Computed values

Calculations on Ga2AlN3 [R3] with rVV10 yield a cell volume (hexagonal axes, Z = 6) of 416.4 Å³ and a volume per atom of 11.57 Å³.

Calculations on Ga2 In1 P2 Sb1 [Imm2, no. 44] with r²SCAN yield a cell volume V of 294.4 Å³ and a number of atoms in the cell of 12.